Rb2NaScI6 (space group Fm-3m) was studied in r2SCAN+rVV10, where its Rb-site Vzz equals 0.00 ×10²¹ V/m², its Na-site Vzz equals 0.00 ×10²¹ V/m², its Sc-site Vzz equals 0.00 ×10²¹ V/m², its I-site Vzz equals 19.0 ×10²¹ V/m², its electric field gradient asymmetry η at the iodine nucleus equals 0.00 and its I quadrupolar coupling magnitude equals 316 MHz.
Within DFT (r2SCAN), GaAl3O6 (space group P-1) is found to have a Ga-site Vzz of 3.89 ×10²¹ V/m², an electric field gradient asymmetry η at the gallium nucleus of 0.91, a Ga quadrupolar coupling magnitude of 16.1 MHz and a highest nuclear quadrupole resonance frequency of gallium of 9.09 MHz.